{"formula": "Cs3PuNb2O8", "sg": "P-3m1", "xc": "r2SCAN meta-GGA", "electron DOS mass mde [m₀]": 9.3, "effective DOS Nc (T = 300 K) [cm⁻³]": 7.2e+20, "energy distance to the next-lowest conduction band with the same spin orientation [eV]": 0.00, "density of states effective mass of holes [m₀]": 23, "Nv at 300 K [cm⁻³]": 2.8e+21, "ΔE to next VB (same spin) [eV]": 0.18}
{"formula": "Rb₂AgI₃", "sg": "#62", "xc": "r²SCAN+rVV10", "electron DOS mass mde [m₀]": 0.34, "effective DOS Nc (T = 300 K) [cm⁻³]": 4.9e+18, "energy of the next conduction band above the lowest one [eV]": 0.24, "effective mass of holes [m₀]": 6.0, "density of states effective mass of holes [m₀]": 6.6, "Nv at 300 K [cm⁻³]": 4.3e+20}
{"formula": "Cs₂CaHgCl₆", "sg": "#225", "xc": "r²SCAN+rVV10", "electron DOS mass mde [m₀]": 0.47, "effective DOS Nc (T = 300 K) [cm⁻³]": 8.1e+18, "energy of the next conduction band above the lowest one [eV]": 3.12, "effective mass of holes [m₀]": 1.4, "density of states effective mass of holes [m₀]": 9.6, "Nv at 300 K [cm⁻³]": 7.4e+20}
{"formula": "C₂₂H₁₄O₃", "sg": "#2", "xc": "r²SCAN+rVV10", "electron DOS mass mde [m₀]": 10, "effective DOS Nc (T = 300 K) [cm⁻³]": 8.3e+20, "energy of the next conduction band above the lowest one [eV]": 0.02, "effective mass of holes [m₀]": 11, "density of states effective mass of holes [m₀]": 11, "Nv at 300 K [cm⁻³]": 9e+20}
{"formula": "C₁₂H₁₇FN₂O₃", "sg": "#2", "xc": "r²SCAN+rVV10", "electron DOS mass mde [m₀]": 4.4, "effective DOS Nc (T = 300 K) [cm⁻³]": 2.4e+20, "energy of the next conduction band above the lowest one [eV]": 0.43, "effective mass of holes [m₀]": 8.1, "density of states effective mass of holes [m₀]": 6.8, "Nv at 300 K [cm⁻³]": 4.5e+20}
{"formula": "Gd₃GaO₆", "sg": "#36", "xc": "r2SCAN meta-GGA", "electron DOS mass mde [m₀]": 0.56, "effective DOS Nc (T = 300 K) [cm⁻³]": 1e+19, "energy distance to the next-lowest conduction band with the same spin orientation [eV]": 0.52, "effective mass of holes [m₀]": 2.6, "density of states effective mass of holes [m₀]": 4.2, "Nv at 300 K [cm⁻³]": 2.1e+20}
{"formula": "C₁₁H₁₁Cl₂N₃O₃", "sg": "#2", "xc": "r²SCAN+rVV10", "electron DOS mass mde [m₀]": 6.1, "effective DOS Nc (T = 300 K) [cm⁻³]": 3.8e+20, "energy of the next conduction band above the lowest one [eV]": 0.04, "effective mass of holes [m₀]": 3.0, "density of states effective mass of holes [m₀]": 5.2, "Nv at 300 K [cm⁻³]": 3e+20}
{"formula": "C₁₆H₁₀Br₂F₄N₆O₂", "sg": "#2", "xc": "r²SCAN+rVV10", "electron DOS mass mde [m₀]": 3.4, "effective DOS Nc (T = 300 K) [cm⁻³]": 1.6e+20, "energy of the next conduction band above the lowest one [eV]": 0.15, "effective mass of holes [m₀]": 4.6, "density of states effective mass of holes [m₀]": 7.2, "Nv at 300 K [cm⁻³]": 4.8e+20}